arsenic trioxide (space group #4) by r2SCAN+D4 -> conventional cell volume (Z = 2) 169.0 Å³, volume per atom 16.90 Å³
BaCdBiF (space group P4/nmm) by vdW-DF-C09 -> conventional cell volume (8 atoms) 205.2 Å³, volume per atom 25.65 Å³
Ba3 In1 La1 Se6 (space group #167) by r2SCAN+rVV10 -> conventional cell volume (hexagonal axes, Z = 6) 2014 Å³
Mn3 Pd1 Sn4 Y2 (space group #115) by HSE06 -> conventional cell volume (Z = 1) 233.4 Å³